KPSSe2 (space group #71) / TM / volume of the conventional unit cell: 544.9 Å³ / number of formula units Z: 4 / volume per atom: 27.25 Å³
BeSe2 (space group Pa-3) / MACE-MPA-0 (machine-learned potential) / volume of the conventional unit cell (Z = 4): 212.8 Å³ / volume per atom: 17.73 Å³
Sr3PBr3 (space group #221) / PET-OMAD-S (machine-learned potential) / volume of the conventional unit cell: 229.6 Å³ / number of formula units Z: 1
Ta2O5 (space group #139) / PW91 / volume of the conventional unit cell: 268.5 Å³ / number of formula units Z: 2
CrGeSeTe (space group #160) / MACE-MPA-0 (machine-learned potential) / volume of the conventional unit cell (hexagonal axes): 282.0 Å³ / number of formula units Z: 3
SiP2O6F2 (space group #147) / rev-vdW-DF2 / volume of the conventional unit cell: 126.7 Å³ / number of atoms in the cell: 11
Cu5Si (space group C2/m) / r2SCAN / volume of the conventional unit cell: 139.0 Å³ / number of formula units Z: 2
Bi4Se4I3Cl (space group #8) / r2SCAN+D3(BJ) / volume of the conventional unit cell: 814.5 Å³ / number of formula units Z: 2